DFT results

r2SCAN meta-GGA run on Y4Ti3GeO14(21-31) (R-3m) (remark: may be polar) finished: γ_surf = 1.34 J/m2
r2SCAN meta-GGA run on Y2RuSn2 (C2/m) finished: density of states at the Fermi energy including spin-orbit interaction = 0.47 per eV per atom
r2SCAN meta-GGA run on CmVO4 (I41/amd) finished: in-plane electron effective mass m*_ab = 1.4 m_e, effective electron mass in the c direction = 1.1 m_e
r2SCAN meta-GGA run on Y3Ag2Zn9 (Immm) finished: R at λ = 450 nm = 56 %, R at λ = 550 nm = 60 %, R at λ = 633 nm = 66 %, R at λ = 650 nm = 67 %